At the r²SCAN+rVV10 level, Au2SnBi (Pmmn) shows a shear modulus of 20.9 GPa, a Young's modulus of 58.4 GPa, a Poisson ratio of 0.39, a density of 12.5 g/cm³, a hydrostatic bulk modulus of 92.1 GPa and a universal anisotropy index of 1.4.